* glassy Zn-In-Hf-O (cation ratio Zn:In:Hf = 39:37:24): r2SCAN with HSE06's shift (remark: a learned potential made the glass) n at 633 nm 2.071
* Ca2CoRh4B4 (space group Fmmm): r2SCAN minimum Co–B interatomic distance 2.02 Å, minimum Rh–B interatomic distance 2.13 Å, minimum Ca–B interatomic distance 2.94 Å